- Ca<sub>2</sub>VBr<sub>2</sub>Cl<sub>4</sub> (space group C2/m): GGA-PBE unit-cell volume (Z = 2) 583.4 Å³
- La-Ni-Cd compound LaNiCd (space group P-62m): r²SCAN unit-cell volume 198.2 Å³, number of formula units Z 3
- Hf-Ni-Zn compound HfNi<sub>2</sub>Zn (space group Fm-3m): r²SCAN unit-cell volume (16 atoms) 217.0 Å³
- BaSeS (space group Cc): PET-MAD-S 1.6 (machine-learned potential) unit-cell volume (Z = 4) 381.2 Å³, volume per atom 31.77 Å³
- SDU (space group C2/m): r²SCAN unit-cell volume 641.5 Å³, number of formula units Z 4
- CsEu2F7 (space group C2/m): r²SCAN+rVV10 unit-cell volume 730.8 Å³, number of formula units Z 4
- CoNiCu (space group Imm2): GGA-PBEsol unit-cell volume 64.19 Å³, number of atoms in the cell 6
- BaPbMgO2Br2 (space group Cm): GGA-PBEsol unit-cell volume (Z = 2) 317.8 Å³